| Compound | Space group | Theory | Result |
|---|---|---|---|
| RuAuZn2 intermetallic | P4/mmm, no. 123 | r²SCAN | DOS at E_F with SOC 0.58 per eV per atom |
| C6H38B2MgN18 | R-3, no. 148 | r2SCAN+rVV10 | m_e* (DOS) 1.6 m_0; N_C (300 K) 5.1e+19 cm⁻³; gap to the next-higher conduction band 0.30 eV; m_h* 8.0 m_0; hole density-of-states effective mass 7.6 m_0; effective valence band density of states (300 K) 5.2e+20 cm⁻³ |